First-principles data

PET-OMat-S (machine-learned potential) gives ZrTiV10 in C2/m a volume of the unit cell of 348.9 Å³ and a number of formula units Z of 2.

PBEsol predicts that Ag2Se in Pnma has a volume of the unit cell of 232.9 Å³, a number of atoms in the cell of 12 and a volume per atom of 19.41 Å³.

r2SCAN predicts that olivine-type Mg2GeS4 has a volume of the unit cell (Z = 4) of 576.8 Å³.

PET-OMat-S (machine-learned potential) gives Zr4PtAu in P4/mmm a volume of the unit cell of 124.3 Å³ and a number of atoms in the cell of 6.

PET-OMat-S (machine-learned potential) predicts that Hf8AlGa3N4 in R-3m has a volume of the unit cell (hexagonal axes, 48 atoms) of 751.8 Å³.

r2SCAN predicts that FrCs3CuBr3 in Amm2 has a volume of the unit cell of 798.6 Å³ and a number of formula units Z of 2.

r2SCAN+rVV10 predicts that TiSnS2Se2 in P-3m1 has a volume of the unit cell of 137.2 Å³, a number of formula units Z of 1 and a volume per atom of 22.87 Å³.

PET-OMat-S (machine-learned potential) gives SrEuTi2O6 in Fm-3m a volume of the unit cell of 489.0 Å³, a number of atoms in the cell of 40 and a volume per atom of 12.22 Å³.